Computed values

At the DFT (r2SCAN) level, PtIn6Ge2O9 (Fm-3m) shows a directionally averaged linear thermal expansion coefficient αL at 1000 K of 10.9 ×10⁻⁶ K⁻¹ and a directionally averaged linear thermal expansion coefficient αL at 1300 K of 11.0 ×10⁻⁶ K⁻¹.